Computed values

1. TlHSe in Pm: rev-vdW-DF2 frequency of the lowest Γ-point optical mode (negative values denote imaginary frequencies) 46.30 cm⁻¹